* C4H4CuIN2S in P-1: r2SCAN+rVV10 cell volume (52 atoms) 684.8 Å³
* intermetallic CsNa6Au2 in R-3m: r2SCAN+rVV10 cell volume (hexagonal axes) 881.3 Å³, number of atoms in the cell 27
* Ba4MgCuGe4O14 in P-4: r2SCAN meta-GGA cell volume 392.5 Å³, number of formula units Z 1
* Pb3Hg5S6Se2 in P3m1: HISS cell volume 471.7 Å³, number of formula units Z 1